Computed values

## NaLi2AgSr2S4 [Cm]
r²SCAN results
ε∞ (isotropic average): 4.387
polarization-averaged long-wavelength refractive index: 2.095

## Ac4N2Se3 [C2/m]
r²SCAN results
remark: doubtful: this method may have relaxed the cell to another structure than the given one
ε∞ (isotropic average): 5.948

## CsKOsO4 [I-4]
r2SCAN+D3(BJ)-ATM results
ε∞ (isotropic average): 2.377
polarization-averaged long-wavelength refractive index: 1.542

## Rb3K3Hg3Te2Se [Imm2], at 3 gigapascals
PBEsol results
ε∞ (isotropic average): 7.388
polarization-averaged long-wavelength refractive index: 2.718